Q: What does r²SCAN give for Ca2La2Pd3 [R-3m]?
A: The ⟨q_Bader⟩(Ca) is 1.26 e, the ⟨q_Bader⟩(La) is 1.32 e and the ⟨q_Bader⟩(Pd) is -1.72 e.

Q: What does r²SCAN+rVV10 give for HgTcO4Cl [C2/m]?
A: The ⟨q_Bader⟩(Hg) is 1.12 e, the ⟨q_Bader⟩(Tc) is 2.63 e, the ⟨q_Bader⟩(O) is -0.83 e and the ⟨q_Bader⟩(Cl) is -0.42 e.

Task: estimate the r²SCAN result for Y3PdZn3Ge2 [P-62m].
Answer: ⟨q_Bader⟩(Y) 1.64 e, ⟨q_Bader⟩(Pd) -1.36 e, ⟨q_Bader⟩(Zn) -0.11 e and ⟨q_Bader⟩(Ge) -1.62 e

Task: estimate the r²SCAN+rVV10 result for Rb2BiScTe4 [P2/m].
Answer: ⟨q_Bader⟩(Rb) 0.77 e, ⟨q_Bader⟩(Bi) 0.89 e, ⟨q_Bader⟩(Sc) 1.73 e and ⟨q_Bader⟩(Te) -1.04 e

Q: What does r²SCAN give for Ba2Rh2Zn3 [C2/m]?
A: The ⟨q_Bader⟩(Ba) is 1.10 e, the ⟨q_Bader⟩(Rh) is -1.01 e and the ⟨q_Bader⟩(Zn) is -0.06 e.

Q: What does r²SCAN+U give for LiCo(CO3)(PO4) [P21]?
A: The ⟨q_Bader⟩(Li) is 0.92 e, the ⟨q_Bader⟩(Co) is 1.74 e, the ⟨q_Bader⟩(C) is 2.39 e, the ⟨q_Bader⟩(P) is 3.88 e and the ⟨q_Bader⟩(O) is -1.28 e.

Q: What does r²SCAN give for Na2AsS3 [C2/m]?
A: The ⟨q_Bader⟩(Na) is 0.87 e, the ⟨q_Bader⟩(As) is 0.97 e and the ⟨q_Bader⟩(S) is -0.90 e.

Q: What does r²SCAN+U give for CsPu2F7 [Cmmm]?
A: The ⟨q_Bader⟩(Cs) is 0.94 e, the ⟨q_Bader⟩(Pu) is 2.34 e and the ⟨q_Bader⟩(F) is -0.80 e.

Task: estimate the r²SCAN result for Mg2Ir5Si3 [Cmc21].
Answer: ⟨q_Bader⟩(Mg) 1.65 e, ⟨q_Bader⟩(Ir) -1.43 e and ⟨q_Bader⟩(Si) 1.28 e

Q: What does r²SCAN+U give for γ-MnO(OH) [P21/c]?
A: The ⟨q_Bader⟩(Mn) is 1.84 e, the ⟨q_Bader⟩(O) is -1.24 e and the ⟨q_Bader⟩(H) is 0.63 e.

Q: What does r²SCAN+rVV10 give for CrO2Cl2 [P21]?
A: The ⟨q_Bader⟩(Cr) is 2.00 e, the ⟨q_Bader⟩(Cl) is -0.38 e and the ⟨q_Bader⟩(O) is -0.62 e.

Q: What does r²SCAN give for Ca3Ni2Zn2As4 [P-3m1]?
A: The ⟨q_Bader⟩(Ca) is 1.43 e, the ⟨q_Bader⟩(Ni) is -0.30 e, the ⟨q_Bader⟩(Zn) is 0.56 e and the ⟨q_Bader⟩(As) is -1.20 e.